Calculated properties

According to PET-OMat-S (machine-learned potential), intermetallic RhCo4Ni2 (#160) has a volume of the conventional unit cell (hexagonal axes, 21 atoms) of 239.9 Å³.
At the HSE06 level, AlGaAsSb (#9) shows a unit-cell volume of 414.0 Å³, a number of atoms in the cell of 16 and a volume per atom of 25.87 Å³.
According to r²SCAN+D3(BJ), Bi2InO4F (#12) has a volume of the conventional unit cell (16 atoms) of 222.0 Å³ and a volume per atom of 13.87 Å³.
At the LDA level, ZrNi6Si4 (zirconium nickel silicide) (#187) shows a unit cell volume of 128.7 Å³ and a number of atoms in the cell of 11.
At the r2SCAN level, intermetallic ZrFe3 (#156) shows a cell volume of 171.6 Å³ and a number of formula units Z of 3.
According to PBEsol, T′-Sm2CuO4 (#139) has a volume of the conventional unit cell of 175.9 Å³ and a number of formula units Z of 2.
At the r2SCAN level, intermetallic KCdBi2 (#139) shows a volume of the unit cell (Z = 4) of 569.4 Å³.
At the PBEsol+D3(BJ) level, CTe2 (#205) shows a conventional cell volume of 342.9 Å³ and a number of atoms in the cell of 12.
According to optB86b-vdW, intermetallic IrCu2Al3 (#65) has a cell volume of 159.5 Å³ and a number of formula units Z of 2.
At the PBE+U level, NaMnZr2F11 (sodium manganese zirconium fluoride) (#12) shows a unit cell volume of 458.7 Å³ and a number of formula units Z of 2.
According to PBE, KBiTi2O6 (Amm2) has a conventional cell volume of 255.7 Å³ and a number of formula units Z of 2.
According to r2SCAN, Zn2SiGeP4 (I-4) has a cell volume V of 310.4 Å³ and a number of atoms in the cell of 16.
According to LDA, NaGaSe2O8 (#12) has a unit-cell volume (Z = 2) of 295.8 Å³ and a volume per atom of 12.33 Å³.
At the MACE-MPA-0 (machine-learned potential) level, SnSi3 (tin silicide) (#164) shows a conventional cell volume (8 atoms) of 191.3 Å³.
At the r2SCAN level, VNi4S4 (vanadium nickel sulfide) (#121) shows a volume of the unit cell (Z = 2) of 271.0 Å³.
According to r²SCAN+rVV10, Tl4UPu3S8 (thallium uranium plutonium sulfide) (#166) has a cell volume (hexagonal axes) of 1292 Å³ and a number of formula units Z of 3.
At the Stillinger-Weber (force field) level, Hg8S7Se (#156) shows a cell volume V of 407.6 Å³ and a number of formula units Z of 1.
At the r²SCAN+rVV10 level, SiB2CS2 (#160) shows a unit cell volume (hexagonal axes, 36 atoms) of 455.8 Å³.
At the r2SCAN level, intermetallic Ca2ZnIn (#225) shows a volume of the conventional unit cell (16 atoms) of 424.5 Å³.
At the EAM (force field) level, TiW5Al2 (P-4m2) shows a volume of the unit cell (Z = 1) of 135.9 Å³.
At the r2SCAN level, Zr3Ni4Si3Ge (Imm2) shows a volume of the unit cell (Z = 2) of 315.5 Å³ and a volume per atom of 14.34 Å³.
At the PBE level, PrYH6 (praseodymium yttrium hydride) (#123) shows a volume of the unit cell (8 atoms) of 73.27 Å³.
At the r²SCAN+rVV10 level, Rb3As9P2 (#60) shows a volume of the conventional unit cell of 1766 Å³ and a number of atoms in the cell of 56.
According to MACE-MPA-0 (machine-learned potential), La2ZnSi (Pmc21) has a cell volume V (Z = 2) of 212.8 Å³.
According to r2SCAN, SrOsO2N (#46) has a unit cell volume of 243.4 Å³ and a number of formula units Z of 4.
At the r²SCAN0 level, Ca3SiO (#74) shows a cell volume V of 413.1 Å³, a number of atoms in the cell of 20 and a volume per atom of 20.65 Å³.
At the EAM (force field) level, intermetallic Co4NiCu3 (#166) shows a volume of the unit cell (hexagonal axes, Z = 3) of 271.9 Å³ and a volume per atom of 11.33 Å³.
At the r2SCAN level, intermetallic Fe3Co3Ni2 (#166) shows a volume of the unit cell (hexagonal axes, Z = 3) of 270.0 Å³ and a volume per atom of 11.25 Å³.
At the PBEsol level, BaCa2S3 (P-3m1) shows a cell volume of 151.6 Å³, a number of formula units Z of 1 and a volume per atom of 25.27 Å³.
At the HSEsol level, PdSe (palladium selenide) (#194) shows a unit cell volume of 70.29 Å³ and a number of atoms in the cell of 4.
At the PBEsol level, CrAl4C4 (chromium aluminum carbide) (#11) shows a conventional cell volume of 194.2 Å³ and a number of atoms in the cell of 18.
According to r2SCAN, intermetallic CaYIr3Al (#187) has a volume of the unit cell of 212.6 Å³ and a number of atoms in the cell of 12.